First-principles data

Q: What does r2SCAN give for Mg3AgZn intermetallic in Pmmn, orthorhombic?
A: The perceptual lightness L* is 92, the CIELAB a* is -2, the CIELAB b* is 0.00 and the C* (CIELAB color) is 2.

Task: estimate the r2SCAN result for Zr6ZnN (zirconium zinc nitride) in P-1, triclinic.
Answer: perceptual lightness L* 79, CIELAB a* 1, CIELAB b* 1 and C* (CIELAB color) 1

Task: estimate the r2SCAN result for TiTaNb14 intermetallic in Cmmm, orthorhombic.
Answer: perceptual lightness L* 78, CIELAB a* 2, CIELAB b* -2 and C* (CIELAB color) 3

Task: estimate the r2SCAN result for LiNi4Cd intermetallic in F-43m, cubic.
Answer: perceptual lightness L* 83, CIELAB a* 1, CIELAB b* 6 and C* (CIELAB color) 6